Calculated properties

Electrons as charge carriers in trigonal Cu3S3Y in P-31m was studied in r²SCAN with spin–orbit coupling, where its Seebeck coefficient (1e+18 cm⁻³ doping, 300 K) equals -611 μV/K, its Seebeck coefficient (1e+19 cm⁻³ doping, 300 K) equals -414 μV/K, its Seebeck coefficient (1e+20 cm⁻³ doping, 300 K) equals -225 μV/K and its Seebeck coefficient (1e+21 cm⁻³ doping, 300 K) equals -80 μV/K.
Within r²SCAN, orthorhombic AuMg5Y6 in Cmmm (remark: metallic, and in good metals electrons carry most of the heat) is found to have a Pugh's ratio B/G of 1.74, a speed of longitudinal sound waves of 4.42 km/s, a S-wave velocity VS of 2.52 km/s, a vm of 2.80 km/s, a Debye characteristic temperature of 279 K and a minimum lattice contribution to the thermal conductivity of 0.59 W m-1 K-1.
Within r²SCAN, monoclinic Bi2Ti8W in C2/m is found to have a shortest Ti–W bond length of 2.47 Å, a first-neighbor distance r(Ti–Ti) of 2.67 Å and a shortest Ti–Bi bond length of 2.91 Å.
Ba2SrUO6 in Fm-3m was studied in r²SCAN shifted to the HSE06 gap, where its absorption threshold for vertical transitions at α = 10 μm⁻¹ equals 5.58 eV, its direct-transition absorption coefficient α(589 nm) equals 0.00 per μm and its limiting efficiency of a 0.5-micrometre-thick solar cell based on the direct absorption spectrum equals 0.0 %.
AlB2-type zirconium diboride (-1% [1-100] uniaxial strain) was studied in GGA-PBEsol, where its computed energy band gap equals 0.00 eV.
tetragonal F8RuZr in P4/mmm was studied in r²SCAN+rVV10, where its enthalpy of formation equals -2.81 eV per atom.
rhombohedral ErLiSe2 in R-3m was studied in r²SCAN, where its conduction-band Fröhlich electron–phonon coupling constant equals 1.61, its conduction-band polaron binding energy equals 54 meV, its polaron-renormalized electron effective mass equals 0.61 m₀, its Fröhlich electron-phonon coupling parameter for holes equals 2.30, its polaron binding energy for holes equals 77 meV and its hole-polaron mass m_pol equals 1.5 m₀.
Within r²SCAN+rVV10, tetragonal Ag2AlSe4Sn in I-4 is found to have a density of electronic states at εF of 0.33 per eV per atom.
Within PET-MAD-S 1.6 (machine-learned potential), orthorhombic ordered BaCuP0.5Sb0.25As0.25 in Imm2 is found to have an aggregate shear-wave velocity VS of 2.364 km/s and a Debye temperature (elastic) of 266.3 K.
Within r²SCAN+rVV10, amorphous P2O5-doped SiO2 (11.1 mol% P2O5) (remark: a learned potential made the glass) is found to have a high-frequency dielectric constant ε∞ of 2.20 and a static permittivity εs of 4.04.
Within r²SCAN+U, triclinic Ag2Mn3O14P4 in P-1 is found to have a shortest P–O bond length of 1.50 Å, a shortest Mn–O bond length of 2.13 Å and a shortest Ag–O bond length of 2.36 Å.
monoclinic Mo2NbTi8 in C2/m was studied in r²SCAN, where its shear modulus of elasticity equals 29.3 GPa, its Young's modulus equals 81.4 GPa, its Poisson's ratio (μ) equals 0.39, its mass density equals 5.97 g/cm3, its K equals 123 GPa and its universal anisotropy factor AU equals 0.16.